Calculated properties

orthorhombic Sc8SeS5 (Immm)
functional: PBEsol
cell volume: 529.2 Å³
number of formula units Z: 2
volume per atom: 18.90 Å³

orthorhombic Cs2PdSe2 (Immm)
functional: PBEsol
cell volume: 312.5 Å³
number of formula units Z: 2

triclinic Zr2MoO6 (P-1)
functional: HSE06
cell volume (Z = 1): 100.8 Å³

monoclinic Gd2MnTiO6 (P2_1/c)
functional: PBE
cell volume (20 atoms): 242.0 Å³
volume per atom: 12.10 Å³